First-principles data

- YRuO3 (Pnma): PBEsol+U high-frequency dielectric constant ε$_∞$ 7.24, phonon contribution to the static permittivity 9.23, real part of the refractive index 2.69, Δn 0.053, sub-bandgap reflectance 0.210, electronic polarizability 9.12 Å³ per formula unit
- Mg$_3$Au$_4$ (R$\bar{3}$, no. 148): r2SCAN meta-GGA average Bader volume per Mg atom 5.6 Å³, average Bader volume per Au atom 26.5 Å³
- USr<sub>2</sub>S<sub>4</sub> (No. 55): r²SCAN+rVV10 average electron effective mass 3.20 mₑ
- Ba$_3$Mg$_2$Zn (P4/mmm, no. 123): PET-OMAD-S (machine-learned potential) volume per atom 36 Å^3/atom
- Rb4FeSbCl12 (P4/mmm): r²SCAN+U+rVV10 total magnetic moment per atom 0.0 μ_B/atom
- Sr$_5$Sn$_2$P$_6$ (Pbam, no. 55): r²SCAN+rVV10 shifted to the HSE06 gap refractive index n$_a$ at 589 nm 3.34, refractive index for 589 nm light polarised parallel to the b-axis 3.41, refractive index n in the crystallographic c direction at λ = 589 nm 3.41
- Li$_2$InAlS$_4$ (I$\bar{4}$2m, no. 121): mBEEF (remark: doubtful: it includes the strain energy of another functional's geometry) heat of formation -1.3 eV per atom
- Rb3Cd2CrCl9 (C2/m): r²SCAN+U+rVV10 total magnetic moment per atom 0.3 μ_B/atom
- CoPt$_7$Ge$_2$ (Cm, no. 8): DFT (PBEsol) (remark: without LO-TO splitting) highest Γ-point phonon frequency 271 cm⁻¹
- sodium tantalum oxide (Pnma, no. 62), (021) facet: r2SCAN meta-GGA (remark: perhaps lowered by a distortion) surface formation energy 0.5 J m-2
- TiIr$_5$P (P4/mmm, no. 123): mBEEF near-Fermi-level density of states (DOS, window half-width ≈ 0.2 eV) 0.482 states/eV per atom
- C$_8$H$_4$FNO$_2$ (P2$_1$/c, no. 14): r²SCAN+rVV10 N 2p electron count per atom (filled states) 3.6, mean energy of the filled nitrogen 2p states measured from the valence band edge -6.04 eV, F 2p electron count per atom (filled states) 5.3, mean energy of the filled fluorine 2p states measured from the valence band edge -5.92 eV